DFT results

1. Ni2CoTi3GeSi2 [Pm]: GGA-PBEsol unit cell volume 116.3 Å³, number of atoms in the cell 9
2. AuCs [Cmcm]: HSEsol unit cell volume 311.0 Å³, number of atoms in the cell 8, volume per atom 38.87 Å³
3. SnRh2Np [Fm-3m]: r²SCAN unit cell volume (Z = 4) 299.5 Å³
4. ZnNiAgLa [R3m]: r²SCAN unit cell volume (hexagonal axes, 12 atoms) 243.4 Å³, volume per atom 20.29 Å³
5. TaSTe [P-6m2]: rev-vdW-DF2 unit cell volume 134.8 Å³, number of atoms in the cell 6
6. GaScN2 [P3m1]: SevenNet-0 (machine-learned potential) unit cell volume 53.04 Å³, number of formula units Z 1
7. Pt3HgMgSi [R3m]: PET-OMAD-S (machine-learned potential) unit cell volume (hexagonal axes, Z = 3) 291.5 Å³
8. zinc-blende ZnSe: r²SCAN unit cell volume (8 atoms) 180.9 Å³, volume per atom 22.61 Å³
9. SnCaNa2Br6 [R3]: GGA-PBEsol unit cell volume (hexagonal axes) 936.9 Å³, number of atoms in the cell 30
10. SrK2O2 [P-3m1]: SevenNet-l3i5 (machine-learned potential) (remark: doubtful: it relaxed to a cell whose proportions differ from the given one's by over 8%) unit cell volume 129.5 Å³, number of formula units Z 1
11. Ti5Si2As2 [Cmce]: r²SCAN unit cell volume 565.9 Å³, number of formula units Z 4
12. Ni3HfSi4 [Pm]: PET-OMat-S (machine-learned potential) unit cell volume 110.9 Å³, number of atoms in the cell 8, volume per atom 13.86 Å³